First-principles data

Q: What does r2SCAN+SOC give for electrons in beta-CdP2 (P43212)?
A: The Seebeck coefficient at 600 K (doping 1e+18 per cm³) is -604 μV/K, the Seebeck coefficient at 600 K (doping 1e+19 per cm³) is -407 μV/K, the Seebeck coefficient at 600 K (doping 1e+20 per cm³) is -214 μV/K and the Seebeck coefficient at 600 K (doping 1e+21 per cm³) is -81 μV/K.

Q: What does r2SCAN+SOC give for holes in TeSO5 (P-1) (remark: The holes are so heavy that they may hop rather than move in bands, which the calculation assumes)?
A: The Seebeck coefficient at 600 K (doping 1e+18 per cm³) is 751 μV/K, the Seebeck coefficient at 600 K (doping 1e+19 per cm³) is 553 μV/K, the Seebeck coefficient at 600 K (doping 1e+20 per cm³) is 355 μV/K and the Seebeck coefficient at 600 K (doping 1e+21 per cm³) is 162 μV/K.

Task: estimate the r2SCAN+SOC result for conduction-band electrons in Ge7Si25 (P1) (remark: The undoped crystal's own electrons and holes change the coefficient by 10 μV/K or more up to 10¹⁸ per cm³ at 600 K and up to 10¹⁹ at 900 K, and the second set's often at heavier doping and lower temperature too. Those values hang on the gap, and on giving electrons and holes the same relaxation time. r2SCAN usually makes a gap too narrow. HSE06 gives these bands a gap of 1.03 eV).
Answer: Seebeck coefficient at 600 K (doping 1e+18 per cm³) -586 μV/K, Seebeck coefficient at 600 K (doping 1e+19 per cm³) -400 μV/K, Seebeck coefficient at 600 K (doping 1e+20 per cm³) -208 μV/K and Seebeck coefficient at 600 K (doping 1e+21 per cm³) -65 μV/K

Q: What does r2SCAN+SOC give for conduction-band electrons in NaPF6 (Fm-3m)?
A: The Seebeck coefficient at 600 K (doping 1e+18 per cm³) is -528 μV/K, the Seebeck coefficient at 600 K (doping 1e+19 per cm³) is -331 μV/K and the Seebeck coefficient at 600 K (doping 1e+20 per cm³) is -150 μV/K.

Q: What does HSE06+SOC give for conduction-band electrons in Mg3Sn(CO3)4 (R32)?
A: The Seebeck coefficient at 600 K (doping 1e+18 per cm³) is -700 μV/K, the Seebeck coefficient at 600 K (doping 1e+19 per cm³) is -502 μV/K, the Seebeck coefficient at 600 K (doping 1e+20 per cm³) is -307 μV/K and the Seebeck coefficient at 600 K (doping 1e+21 per cm³) is -131 μV/K.

Task: estimate the r2SCAN+SOC result for p-type transport in K3Si(NO3)F6 (P63/mmc) (remark: The holes are so heavy that they may hop rather than move in bands, which the calculation assumes).
Answer: Seebeck coefficient at 600 K (doping 1e+18 per cm³) 740 μV/K, Seebeck coefficient at 600 K (doping 1e+19 per cm³) 542 μV/K, Seebeck coefficient at 600 K (doping 1e+20 per cm³) 343 μV/K and Seebeck coefficient at 600 K (doping 1e+21 per cm³) 141 μV/K

Task: estimate the r2SCAN+SOC result for conduction-band electrons in ordered Mg0.25Hg0.75S (P-43m) (remark: The undoped crystal's own electrons and holes change the coefficient by 10 μV/K or more up to 10¹⁸ per cm³ at 900 K, and the second set's often at heavier doping and lower temperature too. Those values hang on the gap, and on giving electrons and holes the same relaxation time. r2SCAN usually makes a gap too narrow. HSE06 gives these bands a gap of 1.36 eV).
Answer: Seebeck coefficient at 600 K (doping 1e+18 per cm³) -312 μV/K, Seebeck coefficient at 600 K (doping 1e+19 per cm³) -140 μV/K and Seebeck coefficient at 600 K (doping 1e+20 per cm³) -47 μV/K

Q: What does HSE06+SOC give for conduction-band electrons in BaCa2Ti2H14 (I4/mmm)?
A: The Seebeck coefficient at 600 K (doping 1e+18 per cm³) is -572 μV/K, the Seebeck coefficient at 600 K (doping 1e+19 per cm³) is -375 μV/K, the Seebeck coefficient at 600 K (doping 1e+20 per cm³) is -188 μV/K and the Seebeck coefficient at 600 K (doping 1e+21 per cm³) is -56 μV/K.

Q: What does r2SCAN+SOC give for conduction-band electrons in BaLaAgTe2S (Cmcm)?
A: The Seebeck coefficient at 600 K (doping 1e+18 per cm³) is -517 μV/K, the Seebeck coefficient at 600 K (doping 1e+19 per cm³) is -321 μV/K, the Seebeck coefficient at 600 K (doping 1e+20 per cm³) is -143 μV/K and the Seebeck coefficient at 600 K (doping 1e+21 per cm³) is -43 μV/K.

Q: What does r2SCAN+SOC give for conduction-band electrons in CaBe2P2 (P-3m1) (remark: The undoped crystal's own electrons and holes change the coefficient by 10 μV/K or more up to 10¹⁸ per cm³ at 900 K, and the second set's often at heavier doping and lower temperature too. Those values hang on the gap, and on giving electrons and holes the same relaxation time. r2SCAN usually makes a gap too narrow. HSE06 gives these bands a gap of 1.36 eV)?
A: The Seebeck coefficient at 600 K (doping 1e+18 per cm³) is -683 μV/K, the Seebeck coefficient at 600 K (doping 1e+19 per cm³) is -485 μV/K, the Seebeck coefficient at 600 K (doping 1e+20 per cm³) is -288 μV/K and the Seebeck coefficient at 600 K (doping 1e+21 per cm³) is -103 μV/K.

Q: What does r2SCAN+SOC give for holes in BaY2O4 (Cmcm)?
A: The Seebeck coefficient at 600 K (doping 1e+18 per cm³) is 826 μV/K, the Seebeck coefficient at 600 K (doping 1e+19 per cm³) is 628 μV/K, the Seebeck coefficient at 600 K (doping 1e+20 per cm³) is 430 μV/K and the Seebeck coefficient at 600 K (doping 1e+21 per cm³) is 233 μV/K.

Task: estimate the r2SCAN+SOC result for p-type transport in Hg2CdTeSe2 (Cmc21) (remark: The undoped crystal's own electrons and holes change the coefficient by 10 μV/K or more up to 10¹⁹ per cm³ at 300 K, up to 10²⁰ at 600 K and up to 10²⁰ at 900 K, and the second set's often at heavier doping and lower temperature too. Those values, of which some even have their sign reversed, hang on the gap, and on giving electrons and holes the same relaxation time. r2SCAN usually makes a gap too narrow. HSE06 gives these bands a gap of 0.29 eV).
Answer: Seebeck coefficient at 600 K (doping 1e+18 per cm³) -76 μV/K, Seebeck coefficient at 600 K (doping 1e+19 per cm³) 29 μV/K, Seebeck coefficient at 600 K (doping 1e+20 per cm³) 185 μV/K and Seebeck coefficient at 600 K (doping 1e+21 per cm³) 74 μV/K

Task: estimate the r2SCAN+SOC result for conduction-band electrons in dehydroxylated pyrophyllite (Al2Si4O11) (P-1).
Answer: Seebeck coefficient at 600 K (doping 1e+18 per cm³) -496 μV/K, Seebeck coefficient at 600 K (doping 1e+19 per cm³) -301 μV/K and Seebeck coefficient at 600 K (doping 1e+20 per cm³) -127 μV/K

Task: estimate the r2SCAN+SOC result for conduction-band electrons in C10H10LiNO3 (C2).
Answer: Seebeck coefficient at 600 K (doping 1e+18 per cm³) -759 μV/K, Seebeck coefficient at 600 K (doping 1e+19 per cm³) -560 μV/K, Seebeck coefficient at 600 K (doping 1e+20 per cm³) -361 μV/K and Seebeck coefficient at 600 K (doping 1e+21 per cm³) -153 μV/K

Task: estimate the r2SCAN+SOC result for conduction-band electrons in ordered GeSe0.5S0.5 (Pmc21).
Answer: Seebeck coefficient at 600 K (doping 1e+18 per cm³) -645 μV/K, Seebeck coefficient at 600 K (doping 1e+19 per cm³) -448 μV/K, Seebeck coefficient at 600 K (doping 1e+20 per cm³) -258 μV/K and Seebeck coefficient at 600 K (doping 1e+21 per cm³) -95 μV/K

Task: estimate the r2SCAN+SOC result for holes in Ba2PN3 (P-1).
Answer: Seebeck coefficient at 600 K (doping 1e+18 per cm³) 760 μV/K, Seebeck coefficient at 600 K (doping 1e+19 per cm³) 562 μV/K, Seebeck coefficient at 600 K (doping 1e+20 per cm³) 364 μV/K and Seebeck coefficient at 600 K (doping 1e+21 per cm³) 168 μV/K

Task: estimate the HSE06+SOC result for conduction-band electrons in ThSiSe (I4/mmm).
Answer: Seebeck coefficient at 600 K (doping 1e+19 per cm³) 31 μV/K, Seebeck coefficient at 600 K (doping 1e+20 per cm³) 22 μV/K and Seebeck coefficient at 600 K (doping 1e+21 per cm³) -61 μV/K

Task: estimate the HSE06+SOC result for p-type transport in Ba4Bi3SbO12 (C2/m).
Answer: Seebeck coefficient at 600 K (doping 1e+18 per cm³) 682 μV/K, Seebeck coefficient at 600 K (doping 1e+19 per cm³) 483 μV/K, Seebeck coefficient at 600 K (doping 1e+20 per cm³) 287 μV/K and Seebeck coefficient at 600 K (doping 1e+21 per cm³) 99 μV/K

Task: estimate the r2SCAN+SOC result for conduction-band electrons in FeP3 (P-1) (remark: The undoped crystal's own electrons and holes change the coefficient by 10 μV/K or more up to 10¹⁸ per cm³ at 600 K and up to 10¹⁹ at 900 K, and the second set's often at heavier doping and lower temperature too. Those values hang on the gap, and on giving electrons and holes the same relaxation time. r2SCAN usually makes a gap too narrow).
Answer: Seebeck coefficient at 600 K (doping 1e+18 per cm³) -715 μV/K, Seebeck coefficient at 600 K (doping 1e+19 per cm³) -527 μV/K, Seebeck coefficient at 600 K (doping 1e+20 per cm³) -331 μV/K and Seebeck coefficient at 600 K (doping 1e+21 per cm³) -143 μV/K

Task: estimate the HSE06+SOC result for p-type transport in TaFeP (Pnma).
Answer: Seebeck coefficient at 600 K (doping 1e+18 per cm³) -7 μV/K, Seebeck coefficient at 600 K (doping 1e+19 per cm³) -7 μV/K, Seebeck coefficient at 600 K (doping 1e+20 per cm³) -7 μV/K and Seebeck coefficient at 600 K (doping 1e+21 per cm³) -5 μV/K

Task: estimate the r2SCAN+SOC result for p-type transport in Tm(HCO2)3 (R3m).
Answer: Seebeck coefficient at 600 K (doping 1e+18 per cm³) 832 μV/K, Seebeck coefficient at 600 K (doping 1e+19 per cm³) 634 μV/K, Seebeck coefficient at 600 K (doping 1e+20 per cm³) 435 μV/K and Seebeck coefficient at 600 K (doping 1e+21 per cm³) 235 μV/K

Task: estimate the HSE06+SOC result for conduction-band electrons in γ-CaSO4 (P6222).
Answer: Seebeck coefficient at 600 K (doping 1e+18 per cm³) -524 μV/K, Seebeck coefficient at 600 K (doping 1e+19 per cm³) -328 μV/K and Seebeck coefficient at 600 K (doping 1e+20 per cm³) -147 μV/K

Q: What does r2SCAN+SOC give for holes in CsLiN2H4S2O6 (P-1) (remark: The holes are so heavy that they may hop rather than move in bands, which the calculation assumes)?
A: The Seebeck coefficient at 600 K (doping 1e+18 per cm³) is 786 μV/K, the Seebeck coefficient at 600 K (doping 1e+19 per cm³) is 588 μV/K, the Seebeck coefficient at 600 K (doping 1e+20 per cm³) is 389 μV/K and the Seebeck coefficient at 600 K (doping 1e+21 per cm³) is 193 μV/K.

Task: estimate the r2SCAN+SOC result for conduction-band electrons in PtAlTaO6 (P42nm).
Answer: Seebeck coefficient at 600 K (doping 1e+18 per cm³) -549 μV/K, Seebeck coefficient at 600 K (doping 1e+19 per cm³) -354 μV/K, Seebeck coefficient at 600 K (doping 1e+20 per cm³) -187 μV/K and Seebeck coefficient at 600 K (doping 1e+21 per cm³) -123 μV/K